With DFT (r2SCAN), we obtain for MgHf2S4 (C2/m, monoclinic) a unit cell volume of 275.6 Å³, a number of atoms in the cell of 14 and a volume per atom of 19.68 Å³.
Calculations on W4SeTe7 (Cm) with rVV10 yield a unit cell volume of 623.8 Å³ and a number of formula units Z of 2.
With GFN1-xTB (tight binding), we obtain for SnPb3Se2Te2 (Pm, monoclinic) a unit cell volume (Z = 1) of 219.4 Å³ and a volume per atom of 27.42 Å³.
Calculations on IrAgNi2Al4 (I4mm, tetragonal) with r²SCAN-L yield a unit cell volume (16 atoms) of 215.0 Å³.
Calculations on Ba4ZnO (Cmcm, orthorhombic) with DFT (r2SCAN) yield a unit cell volume (Z = 4) of 1078 Å³.
Calculations on Ta2VN3 (R32, rhombohedral) with hybrid DFT (HSE06) yield a unit cell volume (hexagonal axes, 18 atoms) of 179.4 Å³ and a volume per atom of 9.967 Å³.
With PET-MAD-S 1.6 (machine-learned potential), we obtain for ScGa2BN4 (R3m) a unit cell volume (hexagonal axes) of 258.3 Å³ and a number of atoms in the cell of 24.
Calculations on BaPbGaF7 (C2/m) with DFT (r2SCAN) yield a unit cell volume of 643.2 Å³ and a number of atoms in the cell of 40.